{"formula": "rhombohedral CdSn₄S₅ (cadmium tin sulfide)", "sg": "R3̄m", "xc": "hybrid DFT (HSE06)", "unit cell volume (hexagonal axes) [Å³]": 711.7, "number of atoms in the cell": 30, "volume per atom [Å³]": 23.72}
{"formula": "Ba3Lu4O9", "sg": "R-3", "xc": "DFT (PBEsol)", "cell volume (hexagonal axes) [Å³]": 761.9, "number of formula units Z": 3}
{"formula": "monoclinic C₁₄H₁₂Cl₂CuN₄S₂", "sg": "P2₁", "xc": "r2SCAN+rVV10", "unit cell volume (70 atoms) [Å³]": 762.3, "volume per atom [Å³]": 10.89}
{"formula": "cubic HfPbO₃", "sg": "Pm3̄m", "xc": "CHGNet 0.3.0 (machine-learned potential)", "unit cell volume [Å³]": 71.68, "number of formula units Z": 1, "volume per atom [Å³]": 14.34}
{"formula": "monoclinic Mo₂Ni₂CuLaSr₂O₁₂", "sg": "P2₁", "xc": "r2SCAN+U", "cell volume V (40 atoms) [Å³]": 494.4, "volume per atom [Å³]": 12.36}
{"formula": "hexagonal TaNbWC₃ (tantalum niobium tungsten carbide)", "sg": "P6̄2c", "xc": "DFT (PBE)", "unit-cell volume [Å³]": 141.8, "number of formula units Z": 2}
{"formula": "orthorhombic MoSi₂ (molybdenum silicide)", "sg": "Pnma", "xc": "DFT (r2SCAN)", "cell volume [Å³]": 169.0, "number of formula units Z": 4}
{"formula": "Cs3CeAc3S8", "sg": "R-3m", "xc": "r2SCAN+rVV10", "conventional cell volume (hexagonal axes) [Å³]": 1610, "number of atoms in the cell": 45}
{"formula": "NaYCu2O4", "sg": "Cmmm", "xc": "r2SCAN+rVV10", "unit-cell volume [Å³]": 362.6, "number of atoms in the cell": 32}
{"formula": "CuNiMnO4", "sg": "Imma", "xc": "r2SCANh", "unit cell volume [Å³]": 280.6, "number of atoms in the cell": 28, "volume per atom [Å³]": 10.02}
{"formula": "tetragonal WO₂I₂", "sg": "I4/mmm", "xc": "optB86b-vdW", "volume of the conventional unit cell (10 atoms) [Å³]": 246.5}
{"formula": "rhombohedral CoPt₃Se₈ (cobalt platinum selenide)", "sg": "R3̄m", "xc": "r2SCAN+rVV10", "cell volume (hexagonal axes, Z = 3) [Å³]": 766.4, "volume per atom [Å³]": 21.29}